Calculated properties

[r²SCAN] K3Mg(CO3)(PO4) (Pmmn): conventional cell volume = 357.0 Å³, number of atoms in the cell = 26, volume per atom = 13.73 Å³
[SevenNet-l3i5 (machine-learned potential)] PbCuOF (P4/nmm) (remark: doubtful: it relaxed to a cell whose proportions differ from the given one's by over 8%): conventional cell volume (8 atoms) = 115.5 Å³
[r²SCAN] TaMoNbWN4 (Pmm2): conventional cell volume = 84.01 Å³, number of formula units Z = 1
[HSE] Cd2ZnTe2Se (Imm2): conventional cell volume (Z = 2) = 371.0 Å³
[GGA-PBEsol] PbCl2-type thorium(IV) sulfide: conventional cell volume = 259.9 Å³, number of formula units Z = 4
[r2SCAN+rVV10] MgSnF4 (P-1): conventional cell volume = 155.5 Å³, number of atoms in the cell = 12
[DFT-LDA] Hg3ZnTe4 (Pc): conventional cell volume = 497.4 Å³, number of formula units Z = 2
[r2SCAN+rVV10] La2ReO5 (I4/m): conventional cell volume = 477.8 Å³, number of formula units Z = 4, volume per atom = 14.93 Å³
[r²SCAN] δ-cesium lead triiodide (Pnma): conventional cell volume = 931.6 Å³, number of formula units Z = 4
[HSE] BaCuZnGa2 (I-4m2): conventional cell volume = 218.1 Å³, number of formula units Z = 2
[rev-vdW-DF2] WPBr (P-6m2): conventional cell volume (6 atoms) = 110.3 Å³
[r²SCAN] Y3Sc2Ge3 (P6_3/mcm): conventional cell volume = 367.7 Å³, number of atoms in the cell = 16
[GGA-PBEsol] Sc2Al (P6_3/mmc): conventional cell volume = 124.2 Å³, number of formula units Z = 2, volume per atom = 20.70 Å³
[r²SCAN] Pd3AgGe (P2_1/c): conventional cell volume (Z = 16) = 1254 Å³, volume per atom = 15.68 Å³
[GGA-PBE] Li2PdH2 (Fmmm) (remark: doubtful: it relaxed to a cell whose proportions differ from the given one's by over 8%): conventional cell volume = 199.2 Å³, number of formula units Z = 4
[r2SCAN+rVV10] RbPrS2 (R-3m): conventional cell volume (hexagonal axes, 12 atoms) = 354.7 Å³